Computed values

r2SCAN+D3(BJ) predicts that a neutral sulfur-on-molybdenum antisite (S$_{\mathrm{Mo}}$) (next to 3 S and 3 Se) in WMo$_2$S$_3$Se$_3$ in P3m1, No. 156 (36-atom cell) has a mean outward shift of the defect site's first shell of neighbours of 0.093 Å and a largest shift of a host atom of 0.126 Å.
r2SCAN meta-GGA gives a neutral Si vacancy in inverse Heusler Fe2CoSi in F-43m (32-atom cell) a mean outward shift of the defect site's first shell of neighbours of -0.059 Å and a largest shift of a host atom of 0.131 Å.